Calculated properties

formula & space group & case & functional & remark & result \\
\hline
orthorhombic SnCoTb & No. 62 & - & r²SCAN & - & electronic DOS at the Fermi energy 0.51 per eV per atom \\
AlAs/Hg0.375Zn0.625S on GaAs(110) & - & - & HSE06 with spin–orbit coupling & this method failed a lab check: barrier for electrons & ΔE$_c$ (second layer relative to the first layer) -0.825 eV \\
rhombohedral Mo$_2$Ti$_3$ & No. 166 & biaxially strained by -1% in the (0001) plane & MACE-MPA-0 (machine-learned potential) & - & V/N 16.0 Å³ per atom \\
TaGeTe$_4$ & - & 2D sheet & HISS & - & WF 4.60 eV \\
BaZn3Al3 & P21/m & - & r²SCAN & - & reflectance dip wavelength 680 nm; dip reflectance 65 % \\
tetragonal ZrBaN$_2$ & No. 129 & - & the study of doping limits (r²SCAN, against HSE06's band edges) & - & upper limit of the Fermi level under n-type doping, measured down from the CBM -0.97 eV; VBM-referenced Fermi energy at the hole-doping limit 0.44 eV \\
tetragonal Fe$_4$CaC$_3$ & No. 123 & - & r²SCAN & - & bulk modulus K 128 GPa \\
triclinic niobium trisulphide & - & biaxially strained by +1.6% in the (001) plane & rev-vdW-DF2 & - & energy relative to the unstrained structure 4.432 meV/atom; half-trace of the in-plane stress tensor (compression negative) 2.468 GPa \\